Simulation summary

crystal  space group  theory  energy above hull [meV/atom]  states at Fermi level [per eV per atom]  unenhanced Sommerfeld coefficient [mJ/(mol K²)]  density [g/cm³]
V$_2$O$_4$B  P2$_1$/c, monoclinic  r2SCAN+U  7  0.36  5.88  4.29